We ran r2SCAN meta-GGA on orthorhombic Sr₃PtAu₂ in Cmmm, No. 65 and found that its Sr–Pt nearest-neighbor distance is 3.19 angstrom and its Sr–Au nearest-neighbor distance is 3.23 angstrom.